{"compound": "NiWO4 (nickel tungsten oxide)", "space_group": "P21/c, no. 14", "method": "PBEsol", "volume of the unit cell [Å³]": 127.2, "number of formula units Z": 2, "volume per atom [Å³]": 10.60}
{"compound": "intermetallic Ti3Nb2Mn5", "space_group": "P-3m1, no. 164", "method": "r²SCAN", "volume of the unit cell (Z = 3) [Å³]": 436.2}
{"compound": "Al2PAs", "space_group": "P-4m2, no. 115", "method": "PET-MAD-S 1.6+D3(BJ) (machine-learned potential)", "volume of the unit cell [Å³]": 85.54, "number of atoms in the cell": 4}
{"compound": "cobalt nitride Co6N", "space_group": "P-31m, no. 162", "method": "MACE-MPA-0 (machine-learned potential)", "volume of the unit cell [Å³]": 70.62, "number of atoms in the cell": 7, "volume per atom [Å³]": 10.09}
{"compound": "lutetium scandium copper oxide Lu2ScCuO6", "space_group": "P-1, no. 2", "method": "MACE-MPA-0+D3(BJ) (machine-learned potential)", "volume of the unit cell (Z = 1) [Å³]": 117.4}
{"compound": "AcSbS3", "space_group": "P21/c, no. 14", "method": "r²SCAN+rVV10", "volume of the unit cell [Å³]": 519.0, "number of atoms in the cell": 20, "volume per atom [Å³]": 25.95}
{"compound": "HgF2·H2O", "space_group": "Pnma, no. 62", "method": "r²SCAN+rVV10", "volume of the unit cell (24 atoms) [Å³]": 247.0}
{"compound": "intermetallic LaZn4Ga2", "space_group": "Cmmm, no. 65", "method": "PBEsol", "volume of the unit cell [Å³]": 245.5, "number of formula units Z": 2}
{"compound": "Li2CaMgCl6", "space_group": "R3", "method": "r²SCAN", "volume of the unit cell (hexagonal axes, Z = 3) [Å³]": 648.9}
{"compound": "zinc-blende ZnS", "method": "CHGNet 0.3.0 (machine-learned potential)", "volume of the unit cell (Z = 4) [Å³]": 161.7, "volume per atom [Å³]": 20.21}
{"compound": "Sn6SiO8", "space_group": "F-43m", "method": "PBEsol", "volume of the unit cell (Z = 4) [Å³]": 1090}
{"compound": "In3Ga2As3Sb2", "space_group": "Imm2, no. 44", "method": "HSE06", "volume of the unit cell [Å³]": 572.8, "number of formula units Z": 2, "volume per atom [Å³]": 28.64}
{"compound": "C20H20Cl14Hg3N4", "space_group": "P-1, no. 2", "method": "r²SCAN+rVV10", "volume of the unit cell (Z = 1) [Å³]": 877.8}
{"compound": "intermetallic Fe2Pd6Au", "space_group": "Fmmm, no. 69", "method": "MACE-MPA-0 (machine-learned potential)", "volume of the unit cell (36 atoms) [Å³]": 543.7, "volume per atom [Å³]": 15.10}
{"compound": "intermetallic La2In", "space_group": "P63/mmc, no. 194", "method": "r²SCAN", "volume of the unit cell (Z = 2) [Å³]": 198.6}
{"compound": "TaSiGe2", "space_group": "P-4m2, no. 115", "method": "r²SCAN", "volume of the unit cell (16 atoms) [Å³]": 370.9}
{"compound": "lutetium gold telluride Lu5Au2Te2", "space_group": "Cmce, no. 64", "method": "r²SCAN+rVV10", "volume of the unit cell (36 atoms) [Å³]": 901.4, "volume per atom [Å³]": 25.04}
{"compound": "TiBF", "space_group": "Cmcm", "method": "PBE", "volume of the unit cell (12 atoms) [Å³]": 115.0}
{"compound": "Ga2AlP3", "space_group": "I-4m2", "method": "SevenNet-l3i5 (machine-learned potential)", "volume of the unit cell (Z = 2) [Å³]": 249.6}
{"compound": "intermetallic Ir4PtIn5", "space_group": "P4/mmm, no. 123", "method": "r²SCAN", "volume of the unit cell [Å³]": 169.3, "number of atoms in the cell": 10}
{"compound": "intermetallic InCu4Sn", "space_group": "F-43m, no. 216", "method": "HSE06", "volume of the unit cell [Å³]": 370.2, "number of atoms in the cell": 24, "volume per atom [Å³]": 15.42}
{"compound": "RbOCN (rubidium cyanate)", "space_group": "Ima2, no. 46", "method": "r²SCAN+rVV10", "volume of the unit cell [Å³]": 280.6, "number of formula units Z": 4}
{"compound": "cobalt telluride CoTe5", "space_group": "P2/m, no. 10", "method": "BEEF-vdW", "remark": "doubtful", "volume of the unit cell [Å³]": 183.4, "number of atoms in the cell": 6}
{"compound": "Sc3As2S", "space_group": "P-3m1, no. 164", "method": "MS1", "volume of the unit cell (Z = 1) [Å³]": 119.2}